Calculated properties

alphaII-vanadium oxyphosphate by r²SCAN+rVV10 → average phonon frequency of the V atoms 381 1/cm, average phonon frequency of the P atoms 633 1/cm, average phonon frequency of the O atoms 511 1/cm
RuCa4O6 (space group R-3c, no. 167) by DFT-r2SCAN → average phonon frequency of the Ca atoms 222 1/cm, average phonon frequency of the Ru atoms 262 1/cm, average phonon frequency of the O atoms 387 1/cm